r2SCAN predicts that the (100) monoclinic Zr₅N₂ surface (space group C2/c) (top layer Zr, then N) has a mean tensile surface stress (τ11 + τ22)/2 of 1.6 N/m.